First-principles data

Within r2SCAN0, Cd1 Cs2 Ge3 S8 in P2_12_12_1 is found to have a unit cell volume (Z = 4) of 1673 Å³.

Within PBE+D3(BJ), Nb1 Te4 W1 in Pmn2_1 is found to have a unit cell volume (12 atoms) of 296.2 Å³.

normal spinel magnesium aluminum oxide was studied in r2SCAN meta-GGA, where its unit cell volume (56 atoms) equals 528.6 Å³.

Cu2 Se5 Y2 Zn1 in Cm was studied in r2SCAN meta-GGA, where its unit cell volume equals 496.7 Å³, its number of atoms in the cell equals 20 and its volume per atom equals 24.83 Å³.

Within HSEsol, L12 ScPt3 in Pm-3m is found to have a unit cell volume (Z = 1) of 61.04 Å³ and a volume per atom of 15.26 Å³.

As2 Mg2 Sr1 in P-3m1 was studied in SCAN, where its unit cell volume equals 124.9 Å³ and its number of formula units Z equals 1.

Within HSE12s+SOC, Ag1 Au2 Ba1 Zn1 in I-4m2 is found to have a unit cell volume of 241.2 Å³ and a number of atoms in the cell of 10.

Within r2SCAN meta-GGA, Cr2 Na2 Pu1 S6 in C2/m is found to have a unit cell volume of 460.2 Å³ and a number of atoms in the cell of 22.